Within r2SCAN meta-GGA, LaY4Cu5 [No. 123] is found to have a La 5d PDOS per atom integrated over occupied states of 2.5, an occupied La 5d band centre relative to EF of -1.82 eV, a La 4f PDOS per atom integrated over occupied states of 0.2, an occupied La 4f band centre relative to EF of -1.39 eV, an Y 4d PDOS per atom integrated over occupied states of 2.2 and an occupied Y 4d band centre relative to EF of -1.98 eV. Within r2SCAN meta-GGA, TaRu3 [No. 139] is found to have a Ta 5d PDOS per atom integrated over occupied states of 3.8, an occupied Ta 5d band centre relative to EF of -2.93 eV, a Ru 4d PDOS per atom integrated over occupied states of 7.2 and an occupied Ru 4d band centre relative to EF of -2.70 eV. Within r2SCAN meta-GGA, TaPd9Al2 [P4/mmm] is found to have a Ta 5d PDOS per atom integrated over occupied states of 3.6, an occupied Ta 5d band centre relative to EF of -3.41 eV, a Pd 4d PDOS per atom integrated over occupied states of 9.3, an occupied Pd 4d band centre relative to EF of -3.03 eV, an Al 3p PDOS per atom integrated over occupied states of 1.9 and an occupied Al 3p band centre relative to EF of -3.85 eV. Within r2SCAN meta-GGA, FeRhCu [No. 129] is found to have a Fe 3d PDOS per atom integrated over occupied states of 6.6, an occupied Fe 3d band centre relative to EF of -3.24 eV, a Rh 4d PDOS per atom integrated over occupied states of 8.4, an occupied Rh 4d band centre relative to EF of -2.78 eV, a Cu 3d PDOS per atom integrated over occupied states of 9.7 and an occupied Cu 3d band centre relative to EF of -2.78 eV. lithium aluminum diselenide (LiAlSe2) [No. 33] was studied in r2SCAN meta-GGA, where its Al 3p PDOS per atom integrated over occupied states equals 1.6, its Se 4p PDOS per atom integrated over occupied states equals 4.9 and its centroid of the occupied Se 4p PDOS (E_VBM = 0) equals -1.59 eV. C10H11NO2S [No. 2] was studied in r²SCAN+rVV10, where its C 2p PDOS per atom integrated over occupied states equals 2.7, its centroid of the occupied C 2p PDOS (E_VBM = 0) equals -4.61 eV, its H 1s PDOS per atom integrated over occupied states equals 0.7, its centroid of the occupied H 1s PDOS (E_VBM = 0) equals -5.05 eV, its O 2p PDOS per atom integrated over occupied states equals 4.6 and its centroid of the occupied O 2p PDOS (E_VBM = 0) equals -3.30 eV. Y4SbTe2Se [No. 10] was studied in r²SCAN+rVV10, where its Y 4d PDOS per atom integrated over occupied states equals 2.2, its occupied Y 4d band centre relative to EF equals -3.39 eV, its Sb 5s PDOS per atom integrated over occupied states equals 1.5, its occupied Sb 5s band centre relative to EF equals -10.20 eV, its Sb 5p PDOS per atom integrated over occupied states equals 3.9 and its occupied Sb 5p band centre relative to EF equals -3.23 eV. Within r2SCAN meta-GGA, Fr4Pb3F10 [No. 139] is found to have a Pb 6s PDOS per atom integrated over occupied states of 1.9, a centroid of the occupied Pb 6s PDOS (E_VBM = 0) of -5.69 eV, a Pb 6p PDOS per atom integrated over occupied states of 0.7, a centroid of the occupied Pb 6p PDOS (E_VBM = 0) of -4.69 eV, a F 2p PDOS per atom integrated over occupied states of 5.7 and a centroid of the occupied F 2p PDOS (E_VBM = 0) of -3.67 eV. Within r2SCAN meta-GGA, MoMnRhGe [F-43m] is found to have a Mo 4d PDOS per atom integrated over occupied states of 5.5, an occupied Mo 4d band centre relative to EF of -2.57 eV, a Mn 3d PDOS per atom integrated over occupied states of 5.6, an occupied Mn 3d band centre relative to EF of -2.78 eV, a Rh 4d PDOS per atom integrated over occupied states of 8.4 and an occupied Rh 4d band centre relative to EF of -3.19 eV. Within r2SCAN meta-GGA, indium(II) sulfide (InS) [No. 139] is found to have an In 5s PDOS per atom integrated over occupied states of 1.1, a centroid of the occupied In 5s PDOS (E_VBM = 0) of -5.36 eV, an In 5p PDOS per atom integrated over occupied states of 1.5, a S 3p PDOS per atom integrated over occupied states of 4.6 and a centroid of the occupied S 3p PDOS (E_VBM = 0) of -3.17 eV. Y2IrAl4Ge2 [No. 139] was studied in r2SCAN meta-GGA, where its Y 4d PDOS per atom integrated over occupied states equals 2.2, its occupied Y 4d band centre relative to EF equals -2.63 eV, its Ir 5d PDOS per atom integrated over occupied states equals 8.2, its occupied Ir 5d band centre relative to EF equals -3.99 eV, its Al 3p PDOS per atom integrated over occupied states equals 2.0 and its occupied Al 3p band centre relative to EF equals -4.34 eV. Within r²SCAN+U, BaYCuFeO5 [No. 99] is found to have a Ba 5p PDOS per atom integrated over occupied states of 5.9, a centroid of the occupied Ba 5p PDOS (E_VBM = 0) of -11.76 eV, an Y 4d PDOS per atom integrated over occupied states of 1.2, a centroid of the occupied Y 4d PDOS (E_VBM = 0) of -3.85 eV, a Cu 3d PDOS per atom integrated over occupied states of 9.2 and a centroid of the occupied Cu 3d PDOS (E_VBM = 0) of -2.66 eV. Within r²SCAN+U, Fe3Cr2Si3O12 [No. 9] is found to have an O 2p PDOS per atom integrated over occupied states of 5.1 and a centroid of the occupied O 2p PDOS (E_VBM = 0) of -4.27 eV. Within r2SCAN meta-GGA, SrRh4As2 [P42/mnm] is found to have a Rh 4d PDOS per atom integrated over occupied states of 8.3, an occupied Rh 4d band centre relative to EF of -2.63 eV, an As 4s PDOS per atom integrated over occupied states of 1.6, an occupied As 4s band centre relative to EF of -12.20 eV, an As 4p PDOS per atom integrated over occupied states of 3.6 and an occupied As 4p band centre relative to EF of -4.55 eV. C8H20I4N2Pb [P21/c] was studied in r²SCAN+rVV10, where its N 2p PDOS per atom integrated over occupied states equals 3.7, its centroid of the occupied N 2p PDOS (E_VBM = 0) equals -8.60 eV, its H 1s PDOS per atom integrated over occupied states equals 0.6, its centroid of the occupied H 1s PDOS (E_VBM = 0) equals -5.89 eV, its Pb 6s PDOS per atom integrated over occupied states equals 2.0 and its centroid of the occupied Pb 6s PDOS (E_VBM = 0) equals -7.02 eV. ScTaCoRu [No. 216] was studied in r2SCAN meta-GGA, where its Sc 3d PDOS per atom integrated over occupied states equals 1.9, its occupied Sc 3d band centre relative to EF equals -2.57 eV, its Ta 5d PDOS per atom integrated over occupied states equals 3.9, its occupied Ta 5d band centre relative to EF equals -2.79 eV, its Co 3d PDOS per atom integrated over occupied states equals 7.8 and its occupied Co 3d band centre relative to EF equals -2.36 eV. Sc5Sb4Se [No. 71] was studied in r2SCAN meta-GGA, where its Se 4p PDOS per atom integrated over occupied states equals 4.8 and its occupied Se 4p band centre relative to EF equals -4.67 eV. Within r2SCAN meta-GGA, RbF·H2O [No. 62] is found to have a F 2p PDOS per atom integrated over occupied states of 5.8 and a centroid of the occupied F 2p PDOS (E_VBM = 0) of -0.82 eV. Within r2SCAN meta-GGA, rubidium tellurite (Rb2TeO3) [No. 12] is found to have an O 2p PDOS per atom integrated over occupied states of 5.1 and a centroid of the occupied O 2p PDOS (E_VBM = 0) of -1.47 eV. Sr2Ru2O7 [No. 227] was studied in r2SCAN meta-GGA, where its Ru 4d PDOS per atom integrated over occupied states equals 5.6, its occupied Ru 4d band centre relative to EF equals -4.54 eV, its O 2p PDOS per atom integrated over occupied states equals 4.9 and its occupied O 2p band centre relative to EF equals -3.21 eV. C35H24N2O14Rh2 [No. 2] was studied in r²SCAN+rVV10, where its N 2p PDOS per atom integrated over occupied states equals 3.2, its centroid of the occupied N 2p PDOS (E_VBM = 0) equals -5.67 eV, its H 1s PDOS per atom integrated over occupied states equals 0.7, its centroid of the occupied H 1s PDOS (E_VBM = 0) equals -6.74 eV, its Rh 4d PDOS per atom integrated over occupied states equals 7.6 and its centroid of the occupied Rh 4d PDOS (E_VBM = 0) equals -1.82 eV. AgMg2GaSe4 [I-42m] was studied in r²SCAN+rVV10, where its Ag 4d PDOS per atom integrated over occupied states equals 9.9, its centroid of the occupied Ag 4d PDOS (E_VBM = 0) equals -2.64 eV, its Ga 4s PDOS per atom integrated over occupied states equals 1.0, its centroid of the occupied Ga 4s PDOS (E_VBM = 0) equals -7.28 eV, its Ga 4p PDOS per atom integrated over occupied states equals 1.7 and its Se 4p PDOS per atom integrated over occupied states equals 5.0. Y2Cu4AgGa3 [No. 115] was studied in r2SCAN meta-GGA, where its Ga 4s PDOS per atom integrated over occupied states equals 1.3, its occupied Ga 4s band centre relative to EF equals -6.69 eV, its Ga 4p PDOS per atom integrated over occupied states equals 2.7 and its occupied Ga 4p band centre relative to EF equals -2.69 eV. Within r2SCAN meta-GGA, ordered Mg0.75Zn0.25Zr3 [No. 123] is found to have a Zr 4d PDOS per atom integrated over occupied states of 3.3, an occupied Zr 4d band centre relative to EF of -1.19 eV, a Zn 3d PDOS per atom integrated over occupied states of 9.9 and an occupied Zn 3d band centre relative to EF of -6.68 eV. La3Pt3Ga8 [No. 12] was studied in r2SCAN meta-GGA, where its Ga 4s PDOS per atom integrated over occupied states equals 1.1, its occupied Ga 4s band centre relative to EF equals -6.57 eV, its Ga 4p PDOS per atom integrated over occupied states equals 2.0 and its occupied Ga 4p band centre relative to EF equals -3.25 eV. Within r2SCAN meta-GGA, La2O2(CO3) [Cmcm] is found to have an O 2p PDOS per atom integrated over occupied states of 4.7 and a centroid of the occupied O 2p PDOS (E_VBM = 0) of -2.21 eV. Within r2SCAN meta-GGA, Fe3Ni6Ge [No. 11] is found to have a Ge 4p PDOS per atom integrated over occupied states of 3.2 and an occupied Ge 4p band centre relative to EF of -4.94 eV. Ni5PtSn2 [No. 139] was studied in r2SCAN meta-GGA, where its Sn 5p PDOS per atom integrated over occupied states equals 2.9 and its occupied Sn 5p band centre relative to EF equals -4.64 eV. Ruddlesden-Popper Ba2ZrO4 [I4/mmm] was studied in r2SCAN meta-GGA, where its Ba 5p PDOS per atom integrated over occupied states equals 5.9, its centroid of the occupied Ba 5p PDOS (E_VBM = 0) equals -10.73 eV, its Zr 4d PDOS per atom integrated over occupied states equals 1.9, its centroid of the occupied Zr 4d PDOS (E_VBM = 0) equals -2.62 eV, its O 2p PDOS per atom integrated over occupied states equals 5.2 and its centroid of the occupied O 2p PDOS (E_VBM = 0) equals -1.43 eV. Within r²SCAN+rVV10, NbIrSe4 [No. 8] is found to have an Ir 5d PDOS per atom integrated over occupied states of 7.6, a centroid of the occupied Ir 5d PDOS (E_VBM = 0) of -3.32 eV, a Nb 4d PDOS per atom integrated over occupied states of 4.0, a Se 4p PDOS per atom integrated over occupied states of 4.3 and a centroid of the occupied Se 4p PDOS (E_VBM = 0) of -3.25 eV. Within r2SCAN meta-GGA, YScRhPt [No. 99] is found to have an Y 4d PDOS per atom integrated over occupied states of 2.1, an occupied Y 4d band centre relative to EF of -2.87 eV, a Sc 3d PDOS per atom integrated over occupied states of 1.7, an occupied Sc 3d band centre relative to EF of -2.87 eV, a Rh 4d PDOS per atom integrated over occupied states of 8.4 and an occupied Rh 4d band centre relative to EF of -2.70 eV. YPt2Sn [No. 63] was studied in r2SCAN meta-GGA, where its Sn 5p PDOS per atom integrated over occupied states equals 2.7 and its occupied Sn 5p band centre relative to EF equals -3.68 eV.